1. Y11Ni4Zn9 (space group Cmmm): DFT-r2SCAN ΔE_hull 15 meV/atom, E_coh per atom 3.60 eV atom⁻¹, DOS at E_F 0.69 per eV per atom, bare Sommerfeld coefficient 39.4 mJ/(mol K²), theoretical density 5.96 g/cm3
2. TiFe2In (space group P4/mmm), (110) surface, 6.4 Å film: PBEsol+DMFT electronic specific-heat coefficient γ 46.68 mJ/(mol K²)
3. BiAlO3 (space group Pcca): DFT-r2SCAN vibrational entropy at 50 K 10.5 J/(mol K), vibrational entropy at 100 K 31.0 J/(mol K), vibrational entropy at 200 K 70.5 J/(mol K), vibrational entropy at 298 K 104.0 J/(mol K), vibrational entropy at 600 K 177.5 J/(mol K), vibrational entropy at 1000 K 237.5 J/(mol K)
4. Pt4S3O (space group I-42m): PET-OMAD-S (machine-learned potential) isotropically averaged linear thermal expansion coefficient (TEC) at 300 K 5.202 ppm/K, Grüneisen γ(300 K) 0.934, constant-pressure heat capacity at 300 K 170.96 J/(mol K), standard entropy at 298.15 K 223.04 J/(mol K)
5. glassy Si0.53Mg0.47OxNy (N/(N+O) = 0.41): r2SCAN+rVV10 (remark: a learned potential made the glass) vibrational contribution to the entropy at 300 K 1.64 k_B per atom, zero point energy E_ZP 94.1 meV/atom
6. ScMgRu4Ga2 (space group P4/mmm): DFT-r2SCAN ΔE_hull 117 meV/atom, E_coh per atom 4.85 eV atom⁻¹, DOS at E_F 0.97 per eV per atom, bare Sommerfeld coefficient 18.24 mJ/(mol K²), theoretical density 8.79 g/cm3
7. CoPt3 (space group I4/mmm): PBEsol+DMFT electronic specific-heat coefficient γ 73.48 mJ/(mol K²)
8. MgCdSe2 (space group Cm): DFT-r2SCAN isotropically averaged linear thermal expansion coefficient (TEC) at 300 K 4.169 ppm/K, Grüneisen γ(300 K) 0.449, constant-pressure heat capacity at 300 K 94.20 J/(mol K), standard entropy at 298.15 K 150.96 J/(mol K)
9. CaLa4Te5 (space group I4/mmm): r2SCAN+rVV10 ΔE_hull 14 meV/atom, E_coh per atom 5.01 eV atom⁻¹, DOS at E_F 0.60 per eV per atom, bare Sommerfeld coefficient 14.2 mJ/(mol K²), theoretical density 6.13 g/cm3, formation energy per atom including spin-orbit coupling -1.838 eV atom⁻¹
10. NbO (space group Pm-3m): PBEsol+DMFT electronic specific-heat coefficient γ 2.644 mJ/(mol K²) [observed: Sommerfeld coefficient = 2.48 mJ/(mol K²) (ordered defect NaCl)]
11. Ni6SbTe2 (space group I4mm): DFT-r2SCAN ΔE_hull 36 meV/atom, E_coh per atom 4.02 eV atom⁻¹, DOS at E_F 0.62 per eV per atom, bare Sommerfeld coefficient 13.23 mJ/(mol K²), theoretical density 8.88 g/cm3, formation energy per atom including spin-orbit coupling -0.125 eV atom⁻¹
12. Ca2PtZn3Ga4 (space group P-4m2): DFT-r2SCAN ΔE_hull 50 meV/atom, E_coh per atom 3.07 eV atom⁻¹, DOS at E_F 0.39 per eV per atom, bare Sommerfeld coefficient 9.1 mJ/(mol K²), theoretical density 6.65 g/cm3, formation energy per atom including spin-orbit coupling -0.503 eV atom⁻¹
13. CuHg2AlTe4 (space group I-4), element: Hg: r2SCAN+rVV10, harmonic, at constant volume lattice specific heat at 298 K in the harmonic approximation (r2SCAN) 192.0 J/(mol K)
14. Y2IrAl8 (space group P4/mmm): DFT-r2SCAN ΔE_hull 25 meV/atom, E_coh per atom 4.61 eV atom⁻¹, DOS at E_F 0.26 per eV per atom, bare Sommerfeld coefficient 6.8 mJ/(mol K²), theoretical density 4.79 g/cm3, formation energy per atom including spin-orbit coupling -0.599 eV atom⁻¹
15. Sc4Rh3Au (space group P4/mmm): DFT-r2SCAN ΔE_hull 15 meV/atom, E_coh per atom 5.49 eV atom⁻¹, DOS at E_F 0.38 per eV per atom, bare Sommerfeld coefficient 7.12 mJ/(mol K²), theoretical density 8.24 g/cm3, formation energy per atom including spin-orbit coupling -1.011 eV atom⁻¹
16. PdNi4, (110)-oriented slab, film thickness ~8 Å, {210}-oriented with respect to the parent cubic axes, Pt in place of the outermost Ni: PBEsol+DMFT electronic specific-heat coefficient γ 81.10 mJ/(mol K²)
17. Rh4Zn3Sn (space group P4/mmm): r2SCAN, harmonic, at constant volume lattice specific heat at 298 K in the harmonic approximation (r2SCAN) 188.8 J/(mol K)
18. TaNb2SiC4 (space group P3m1), under 4.5 GPa: PBEsol+DMFT electronic specific-heat coefficient γ 8.696 mJ/(mol K²)
19. SrPtO3 (space group Cmcm): DFT-r2SCAN softest optical mode frequency at q = 0 (negative if unstable) 106.8 cm⁻¹, isotropically averaged linear thermal expansion coefficient (TEC) at 300 K 6.875 ppm/K, Grüneisen γ(300 K) 1.292, constant-pressure heat capacity at 300 K 97.70 J/(mol K), standard entropy at 298.15 K 99.70 J/(mol K)
20. Pd3AuSn6 (space group R-3m): DFT-r2SCAN ΔE_hull 3 meV/atom, E_coh per atom 3.86 eV atom⁻¹, DOS at E_F 0.34 per eV per atom, bare Sommerfeld coefficient 7.9 mJ/(mol K²), theoretical density 9.19 g/cm3, formation energy per atom including spin-orbit coupling -0.328 eV atom⁻¹
21. BaB2C2 (space group I4/mcm): DFT-r2SCAN isochoric heat capacity C_V at T = 50 K 15.0 J/(mol K), isochoric heat capacity C_V at T = 100 K 30.0 J/(mol K), isochoric heat capacity C_V at T = 200 K 52.5 J/(mol K), isochoric heat capacity C_V at T = 298 K 71.5 J/(mol K), isochoric heat capacity C_V at T = 600 K 103.0 J/(mol K), isochoric heat capacity C_V at T = 1000 K 116.0 J/(mol K)
22. GdRu2B2 (space group Fddd): DFT-r2SCAN ΔE_hull 0.0 meV/atom, E_coh per atom 6.39 eV atom⁻¹, DOS at E_F 0.31 per eV per atom, bare Sommerfeld coefficient 3.65 mJ/(mol K²), theoretical density 8.78 g/cm3
23. Cu6Au12Ge (space group R-3): DFT-r2SCAN ΔE_hull 62 meV/atom, E_coh per atom 3.58 eV atom⁻¹, DOS at E_F 0.28 per eV per atom, bare Sommerfeld coefficient 12.7 mJ/(mol K²), theoretical density 15.58 g/cm3, formation energy per atom including spin-orbit coupling 0.009 eV atom⁻¹
24. VSn2TaTe8 (space group P2/m): PBEsol+DMFT electronic specific-heat coefficient γ 27.12 mJ/(mol K²)
25. TiNb3C4 (space group Cmmm): PBEsol+DMFT at 600 K with a fixed double counting percentage of magnetic-ion-derived states at the poorer edge of the DMFT gap E_g, reported as 0 if E_g is zero or set by a wide band 0.00 %, electronic heat capacity coefficient by DMFT 8 mJ/(mol K²)
26. Y6Au5 (space group Immm): DFT-r2SCAN ΔE_hull 80 meV/atom, E_coh per atom 4.61 eV atom⁻¹, DOS at E_F 0.66 per eV per atom, bare Sommerfeld coefficient 17.3 mJ/(mol K²), theoretical density 9.27 g/cm3, formation energy per atom including spin-orbit coupling -0.843 eV atom⁻¹
27. ZrRuIrZn (space group Pmmm): DFT-r2SCAN ΔE_hull 57 meV/atom, E_coh per atom 5.70 eV atom⁻¹, DOS at E_F 0.57 per eV per atom, bare Sommerfeld coefficient 5.40 mJ/(mol K²), theoretical density 12.17 g/cm3, formation energy per atom including spin-orbit coupling -0.543 eV atom⁻¹
28. MgMo2O4 (space group Fd-3m), under 9 GPa: PBEsol+DMFT electronic specific-heat coefficient γ 3.948 mJ/(mol K²)
29. MnPtSnO6 (space group P42nm): r2SCAN+U vibrational entropy at 50 K 6.3 J/(mol K), vibrational entropy at 100 K 30.6 J/(mol K), vibrational entropy at 200 K 92.7 J/(mol K), vibrational entropy at 298 K 148.5 J/(mol K), vibrational entropy at 600 K 278.1 J/(mol K), vibrational entropy at 1000 K 386.1 J/(mol K)
30. Hf2ZrIrAu2Al3 (space group Amm2): DFT-r2SCAN ΔE_hull 0.0 meV/atom, E_coh per atom 5.63 eV atom⁻¹, DOS at E_F 0.43 per eV per atom, bare Sommerfeld coefficient 9.00 mJ/(mol K²), theoretical density 11.51 g/cm3, formation energy per atom including spin-orbit coupling -0.865 eV atom⁻¹
31. MgCoIn5 (space group P4/mmm): DFT-r2SCAN ΔE_hull 71 meV/atom, E_coh per atom 2.62 eV atom⁻¹, DOS at E_F 0.39 per eV per atom, bare Sommerfeld coefficient 6.44 mJ/(mol K²), theoretical density 7.13 g/cm3
32. Pd4Zn5Al (space group C2/m): DFT-r2SCAN ΔE_hull 48 meV/atom, E_coh per atom 3.26 eV atom⁻¹, DOS at E_F 0.28 per eV per atom, bare Sommerfeld coefficient 6.5 mJ/(mol K²), theoretical density 9.23 g/cm3